r2SCAN run on Hf2ZrIrAg2Al3 (space group #38) finished: electric field gradient Vzz at Hf = -9.78 ×10²¹ V/m², Hf NQCC (absolute value) = 797 MHz, highest-frequency Hf NQR line = 169 MHz, electric field gradient Vzz at Zr = -4.11 ×10²¹ V/m², EFG asymmetry parameter η at the Zr site = 0.00
r2SCAN+rVV10 run on C16H18ClN3O2 (space group #2) finished: electric field gradient Vzz at Cl = -0.80 ×10²¹ V/m², EFG asymmetry parameter η at the Cl site = 0.46, Cl NQCC (absolute value) = 1.57 MHz, highest-frequency Cl NQR line = 0.814 MHz